TaSe3 [P21/m], at 600 K by r2SCAN+rVV10 (remark: metallic, and in good metals electrons carry most of the heat; the lattice part leaves out scattering by electrons, so may be too high) -> lattice thermal conductivity along the a axis 0.58 W/m·K, b-axis lattice thermal conductivity 4.2 W/m·K, lattice thermal conductivity κ_l in the c direction 1.1 W/m·K
CuGaSeS [Cc], at a temperature of 300 K by r2SCAN -> lattice thermal conductivity κ_L 7.4 W/m·K, lattice thermal conductivity without isotope scattering 7.5 W/m·K, κ_L at 100 nm grain size 3.1 W/m·K, lattice contribution to the thermal diffusivity 3.9 mm²/s, volumetric specific heat at constant volume 1.90 MJ/(m³ K), heat-capacity-weighted anharmonic phonon linewidth as a percentage of frequency 2.1
BeSO4 (beryllium sulfate) [I-4], at a temperature of 600 K by r2SCAN -> lattice thermal conductivity along the a axis 6.8 W/m·K, b-axis lattice thermal conductivity 6.8 W/m·K, lattice thermal conductivity κ_l in the c direction 5.5 W/m·K
Na3SbO4 (sodium orthoantimonate) [P2/c], at a temperature of 300 K by r2SCAN -> lattice thermal conductivity κ_L 3.3 W/m·K, lattice thermal conductivity without isotope scattering 3.3 W/m·K, κ_L at 100 nm grain size 2.5 W/m·K, lattice contribution to the thermal diffusivity 1.2 mm²/s, volumetric specific heat at constant volume 2.74 MJ/(m³ K), heat-capacity-weighted anharmonic phonon linewidth as a percentage of frequency 3.0
SiAs4Se8 [F-43m], at a temperature of 300 K by r2SCAN+rVV10 -> lattice thermal conductivity κ_L 0.87 W/m·K, lattice thermal conductivity without isotope scattering 0.88 W/m·K, κ_L at 100 nm grain size 0.73 W/m·K, lattice contribution to the thermal diffusivity 0.56 mm²/s, volumetric specific heat at constant volume 1.57 MJ/(m³ K), heat-capacity-weighted anharmonic phonon linewidth as a percentage of frequency 6.8
Rb2TiO3 [Cmce], at 300 K by r2SCAN -> lattice thermal conductivity along the a axis 1.8 W/m·K, b-axis lattice thermal conductivity 0.88 W/m·K, lattice thermal conductivity κ_l in the c direction 0.90 W/m·K
Ba4GeI4 [C2/m], at a temperature of 300 K by r2SCAN+rVV10 -> lattice thermal conductivity κ_L 0.96 W/m·K, lattice thermal conductivity without isotope scattering 0.97 W/m·K, κ_L at 100 nm grain size 0.74 W/m·K, lattice contribution to the thermal diffusivity 1.1 mm²/s, volumetric specific heat at constant volume 0.88 MJ/(m³ K), heat-capacity-weighted anharmonic phonon linewidth as a percentage of frequency 2.3
RbGd2CuS4 [Cmcm], at a temperature of 300 K by r2SCAN -> lattice thermal conductivity along the a axis 4.4 W/m·K, b-axis lattice thermal conductivity 2.3 W/m·K, lattice thermal conductivity κ_l in the c direction 2.5 W/m·K
SnIrSe [P21/c], at a temperature of 600 K by r2SCAN -> lattice thermal conductivity along the a axis 6.9 W/m·K, b-axis lattice thermal conductivity 6.8 W/m·K, lattice thermal conductivity κ_l in the c direction 6.8 W/m·K
ordered Sr0.25Ca0.75Se [Cmmm], at a temperature of 300 K by r2SCAN+rVV10 -> lattice thermal conductivity along the a axis 10 W/m·K, b-axis lattice thermal conductivity 8.8 W/m·K, lattice thermal conductivity κ_l in the c direction 11 W/m·K
CaCuMg30O32 [P4/mmm], at 600 K by r2SCAN -> lattice thermal conductivity along the a axis 12 W/m·K, b-axis lattice thermal conductivity 12 W/m·K, lattice thermal conductivity κ_l in the c direction 13 W/m·K
PdInTaO6 [P42nm], at a temperature of 300 K by r2SCAN -> lattice thermal conductivity κ_L 16 W/m·K, lattice thermal conductivity without isotope scattering 16 W/m·K, κ_L at 100 nm grain size 8.3 W/m·K, lattice contribution to the thermal diffusivity 6.1 mm²/s, volumetric specific heat at constant volume 2.65 MJ/(m³ K), heat-capacity-weighted anharmonic phonon linewidth as a percentage of frequency 1.1
ordered RuSb1.5P0.5 [Pm], at a temperature of 600 K by r2SCAN -> lattice thermal conductivity along the a axis 6.5 W/m·K, b-axis lattice thermal conductivity 8.1 W/m·K, lattice thermal conductivity κ_l in the c direction 6.7 W/m·K
Bi2MgPdO6 [P21/c], at a temperature of 600 K by r2SCAN -> lattice thermal conductivity along the a axis 2.3 W/m·K, b-axis lattice thermal conductivity 1.7 W/m·K, lattice thermal conductivity κ_l in the c direction 2.1 W/m·K
Na2Mg(SeO4)2·2H2O [P-1], at a temperature of 300 K by r2SCAN -> lattice thermal conductivity along the a axis 2.2 W/m·K, b-axis lattice thermal conductivity 1.9 W/m·K, lattice thermal conductivity κ_l in the c direction 1.4 W/m·K
Li5NCl2 [R-3m], at 300 K by r2SCAN -> lattice thermal conductivity along the a axis 2.7 W/m·K, b-axis lattice thermal conductivity 2.7 W/m·K, lattice thermal conductivity κ_l in the c direction 1.8 W/m·K
GeAsP [P21], at a temperature of 600 K by r2SCAN+rVV10 -> lattice thermal conductivity along the a axis 9.1 W/m·K, b-axis lattice thermal conductivity 9.5 W/m·K, lattice thermal conductivity κ_l in the c direction 2.0 W/m·K
Bi2NiO6 [P42/mnm], at a temperature of 600 K by r2SCAN+U -> lattice thermal conductivity κ_L 4.9 W/m·K, lattice thermal conductivity without isotope scattering 5.0 W/m·K, κ_L at 100 nm grain size 3.7 W/m·K, lattice contribution to the thermal diffusivity 1.6 mm²/s, volumetric specific heat at constant volume 3.08 MJ/(m³ K), heat-capacity-weighted anharmonic phonon linewidth as a percentage of frequency 3.3
In2SiTe [I-42d], at a temperature of 300 K by r2SCAN+rVV10 -> lattice thermal conductivity κ_L 6.1 W/m·K, lattice thermal conductivity without isotope scattering 6.2 W/m·K, κ_L at 100 nm grain size 3.1 W/m·K, lattice contribution to the thermal diffusivity 5.0 mm²/s, volumetric specific heat at constant volume 1.23 MJ/(m³ K), heat-capacity-weighted anharmonic phonon linewidth as a percentage of frequency 0.76
ZnMnAlS4 [Imma], at a temperature of 600 K by r2SCAN (remark: metallic, and in good metals electrons carry most of the heat; the lattice part leaves out scattering by electrons, so may be too high) -> lattice thermal conductivity along the a axis 3.6 W/m·K, b-axis lattice thermal conductivity 3.8 W/m·K, lattice thermal conductivity κ_l in the c direction 4.0 W/m·K
LiBa2B5O10 [P21/m], at a temperature of 300 K by r2SCAN -> lattice thermal conductivity κ_L 2.0 W/m·K, lattice thermal conductivity without isotope scattering 2.1 W/m·K, κ_L at 100 nm grain size 1.7 W/m·K, lattice contribution to the thermal diffusivity 0.97 mm²/s, volumetric specific heat at constant volume 2.06 MJ/(m³ K), heat-capacity-weighted anharmonic phonon linewidth as a percentage of frequency 2.4
Al2CTe [I-42d], at 300 K by r2SCAN -> lattice thermal conductivity κ_L 21 W/m·K, lattice thermal conductivity without isotope scattering 22 W/m·K, κ_L at 100 nm grain size 8.4 W/m·K, lattice contribution to the thermal diffusivity 12 mm²/s, volumetric specific heat at constant volume 1.75 MJ/(m³ K), heat-capacity-weighted anharmonic phonon linewidth as a percentage of frequency 0.49
aurivilliusite (Hg2OI), at a temperature of 300 K by r2SCAN+rVV10 -> lattice thermal conductivity along the a axis 1.0 W/m·K, b-axis lattice thermal conductivity 0.82 W/m·K, lattice thermal conductivity κ_l in the c direction 0.41 W/m·K
Zr2RuPdBi2 [I-42d], at a temperature of 300 K by r2SCAN -> lattice thermal conductivity κ_L 8.3 W/m·K, lattice thermal conductivity without isotope scattering 8.4 W/m·K, κ_L at 100 nm grain size 4.5 W/m·K, lattice contribution to the thermal diffusivity 4.7 mm²/s, volumetric specific heat at constant volume 1.78 MJ/(m³ K), heat-capacity-weighted anharmonic phonon linewidth as a percentage of frequency 0.58